Calculated properties

## a-Ni0.59Zr0.34Cu0.07
r2SCAN results
remark: a learned potential made the glass
resistivity ρ at room temperature (Kubo-Greenwood): 169 μΩ cm

## amorphous niobium-germanium (70 at.% Nb and 30 at.% Ge)
r2SCAN results
remark: a learned potential made the glass
resistivity ρ at room temperature (Kubo-Greenwood): 174 μΩ cm

## amorphous Mg70Zn27Ag3
r2SCAN results
remark: a learned potential made the glass
resistivity ρ at room temperature (Kubo-Greenwood): 48.7 μΩ cm